Simulation summary

At the r2SCAN+rVV10 level, CuZn(110) on TiN(001) (rock salt structure) shows a work of separation of 1.64 J/m², a work of adhesion (at most twice the metal's surface energy) of 1.64 J/m², a contact angle of 89 degrees and a spacing of 2.57 Å.
According to r2SCAN+rVV10, R-3c Ni3C(01-12) on P63/mmc V2AlC(0001) has a work of separation of 4.90 J/m², a shortest distance across of 2.24 Å and a contact potential of 0.00 eV.
According to r2SCAN+rVV10, cubic GeTe(100)/hexagonal MoSe2(0001) has a work of separation of 0.384 J/m², a shortest distance across of 3.69 Å and an interface dipole of -0.178 eV.
At the r2SCAN+rVV10 level, bcc K(110)/trigonal MgO2H2(0001) (remark: this method failed a lab check: work of separation) shows a work of separation of 0.174 J/m².
At the r2SCAN+rVV10 level, monoclinic CuAl(001)/orthorhombic Ba2PdF6(100) (remark: this method failed a lab check: work of separation) shows a work of separation of 1.39 J/m².
At the r2SCAN+rVV10 level, hexagonal MoC(10-10)/monoclinic As2Te3(100) (remark: this method failed a lab check: work of separation) shows a work of separation of 0.78 J/m².
At the r2SCAN+rVV10 level, Pnma SnSe(100) on P42/mnm SnO2(101), fit 3 shows a work of separation of 0.923 J/m², a shortest distance across of 2.15 Å and an interface dipole of -1.35 eV.
At the r2SCAN+rVV10 level, Pm-3m ScPd3(100) on I-42m Cu2CdGeTe4(001) (remark: this method failed a lab check: work of separation) shows a work of separation of 1.90 J/m².
According to r2SCAN+rVV10, monoclinic SrGa4O7(001)/tetragonal SnO2(100), fit 2 has a work of separation of 1.82 J/m², a shortest distance across of 1.89 Å and an interface dipole of -0.856 eV.
According to r2SCAN+rVV10, bcc W(100)/cubic HfC(100), fit 2 has a work of separation of 6.15 J/m², a shortest distance across of 2.07 Å and a contact potential of 0.0297 eV.
At the r2SCAN+rVV10 level, tetragonal HfO2(101)/rhombohedral InSe(0001) shows a work of separation of 0.356 J/m², a shortest distance across of 3.09 Å and an interface dipole of 0.346 eV.
According to r2SCAN+rVV10, cubic BaF2(110)/rhombohedral RbTbS2(10-14) has a work of separation of 0.771 J/m², a shortest distance across of 2.25 Å and an interface dipole of -1.30 eV.
According to r2SCAN+rVV10, Im-3m Na(110) on Pnma TiB(001) has a work of separation of 1.33 J/m², a shortest distance across of 2.79 Å and a contact potential of -0.839 eV.
According to r2SCAN+rVV10, rhombohedral SnSb2Te4(0001)/mullite-type Bi2Al4O9(010) has a work of separation of 0.17 J/m², a shortest distance across of 3.43 Å and an interface dipole of 0.10 eV.
According to r2SCAN+rVV10, In(101) on Li2SiO3(100) (lithium metasilicate structure) (remark: this method failed a lab check: a work of adhesion's change between two substrates) has a work of separation of 0.35 J/m², a work of adhesion (at most twice the metal's surface energy) of 0.35 J/m² and a contact angle of 109 degrees.
According to r2SCAN+rVV10, cubic ScPt3(110)/cubic FeCo(110) has a work of separation of 4.76 J/m², a shortest distance across of 2.49 Å and a contact potential of -0.20 eV.
According to r2SCAN+rVV10, Fm-3m LiCl(100) on P63mc GaN(10-10) has a work of separation of 0.756 J/m², a shortest distance across of 1.93 Å and an interface dipole of -0.915 eV.
At the r2SCAN+rVV10 level, tetragonal Ba2OTe(001)/orthorhombic Ag2BaSnSe4(001) shows a work of separation of 0.38 J/m², a shortest distance across of 2.83 Å and an interface dipole of -1.08 eV.
At the r2SCAN+rVV10 level, monoclinic Sr2B2O5(101)/tetragonal HfO2(100) shows a work of separation of 1.68 J/m², a shortest distance across of 2.17 Å and an interface dipole of -4.11 eV.
According to r2SCAN+rVV10, P-3m1 Ge2As2Te5(0001) on Pm-3m BaSnO3(100) has a work of separation of 0.480 J/m², a shortest distance across of 3.10 Å and an interface dipole of -0.616 eV.
According to r2SCAN+rVV10, P-4m2 InGaAs2(100) [zincblende (110)] on P2/c ScNbO4(110), fit 2 has a work of separation of 0.577 J/m², a shortest distance across of 1.88 Å and an interface dipole of 0.861 eV.
According to r2SCAN+rVV10, hexagonal CaAgP(10-10)/cubic InP(111)B has a work of separation of 1.68 J/m², a shortest distance across of 2.20 Å and an interface dipole of -1.51 eV.
According to r2SCAN+rVV10, tetragonal MgF2(101)/wurtzite-derived Mg2PN3(100) has a work of separation of 1.80 J/m², a shortest distance across of 1.93 Å and an interface dipole of 1.51 eV.
According to r2SCAN+rVV10, orthorhombic NiSi(001)/cubic PbS(110) (remark: this method failed a lab check: work of separation) has a work of separation of 1.42 J/m².
According to r2SCAN+rVV10, emplectite BiCuS2(001)/cubic CsAu(100) has a work of separation of 0.637 J/m², a shortest distance across of 2.52 Å and an interface dipole of 0.171 eV.
At the r2SCAN+rVV10 level, P-3m1 NiTe2(0001) on R3m InSe(0001) (remark: this method failed a lab check: work of separation) shows a work of separation of 0.324 J/m².
According to r2SCAN+rVV10, I-42d AgAlTe2(101) on Pmn21 Ag3PS4(100) has a work of separation of 0.766 J/m², a shortest distance across of 2.30 Å and an interface dipole of 0.213 eV.
At the r2SCAN+rVV10 level, Os(0001) on TaN-ended TaN(10−11) (tungsten carbide structure) shows a work of separation of 3.98 J/m², a work of adhesion (at most twice the metal's surface energy) of 3.98 J/m², a contact angle of 84.7 degrees and a spacing of 2.13 Å.
At the r2SCAN+rVV10 level, P42/mnm TaO2(100) on R-3c AlF3(01-12) (remark: this method failed a lab check: work of separation) shows a work of separation of 1.49 J/m².
According to r2SCAN+rVV10, NiAl(110) on N-terminated Ta2N(0001) has a work of separation of 2.24 J/m², a work of adhesion (at most twice the metal's surface energy) of 2.24 J/m², a contact angle of 83 degrees and a spacing of 1.38 Å.
At the r2SCAN+rVV10 level, F-43m InP(110) on F-43m LiAlGe(110) shows a work of separation of 1.86 J/m², a shortest distance across of 2.42 Å and an interface dipole of 0.47 eV.
At the r2SCAN+rVV10 level, orthorhombic AgCu2PS4(110)/tetragonal SnO2(100) shows a work of separation of 0.377 J/m², a shortest distance across of 2.12 Å and an interface dipole of -0.845 eV.